DFT results

| formula | space group | functional | result |
|---|---|---|---|
| ZrSiC2 | P6_3mc, No. 186 | r2SCAN meta-GGA | unit-cell volume (8 atoms) 107.1 Å³ |
| GaIn3O6 | R3, No. 146 | PET-MAD-S 1.6 (machine-learned potential) | unit-cell volume (hexagonal axes) 356.4 Å³; number of formula units Z 3 |
| beta-cristobalite silicon(IV) oxide | I-42d, No. 122 | Tersoff (force field) | unit-cell volume 191.2 Å³; number of atoms in the cell 12 |
| Cu2ZnSiSe2S2 | Pc, No. 7 | r2SCAN meta-GGA | unit-cell volume 311.8 Å³; number of formula units Z 2; volume per atom 19.49 Å³ |